{"compound": "chalcopyrite MgSnP2", "method": "r²SCAN", "net magnetic moment μ [μB/atom]": 0.00}